Computed values

## a-Si$_{3}$N$_{4}$, Pt$_{Si}$ defect
HSE06 results
remark: this method missed its lab check in oxides; a learned potential made the glass; only 3 of 6 sites gave a value
standard deviation over sites of the vertical level above valence band (charge +1 to 0): 0.86 eV
standard deviation over sites of the vertical level above valence band (charge -1 to 0): 0.21 eV

## Gd2GeI2 (P-3m1)
r2SCAN+rVV10 results
elastic constant (C11): 72.3 GPa
elastic constant (C12): 19.5 GPa
elastic constant (C13): 11.0 GPa
elastic constant (C33): 34.7 GPa
elastic constant (C44): 8.3 GPa
elastic constant (C14): -0.3 GPa

## Sn$_{3}$AuPd$_{5}$ (P6$_{3}$/mcm)
r2SCAN results
states at the Fermi level: 0.28 per eV per atom

## YLaAg$_{2}$Se$_{4}$ (P2/m)
r2SCAN results
remark: doubtful
mean electron mass: 0.90 m_e